[HSE06] diamond cubic Si, S_Si-Au_Si pair: binding energy E_b (Au_Si⁰ + S_Si¹⁺ ⇌ (Au_Si-S_Si)¹⁺, energy released on pairing) = 1.81 eV, binding energy E_b (Au_Si¹⁻ + S_Si¹⁺ ⇌ (Au_Si-S_Si)⁰, energy released on pairing) = 1.96 eV, binding energy E_b (Au_Si¹⁻ + S_Si⁰ ⇌ (Au_Si-S_Si)¹⁻, energy released on pairing) = 1.89 eV
[TASK] ZnBeSe2 in I-42d: calculated TASK lowest direct band gap minus fundamental band gap = 0.00 eV
[r2SCAN] 4H-SiC in P6_3mc: excess energy of the non-polar reference phase over the polar crystal = 824 meV atom⁻¹
[r2SCAN] europium platinum arsenide (EuPtAs) in I4_1md: bulk modulus = 97 GPa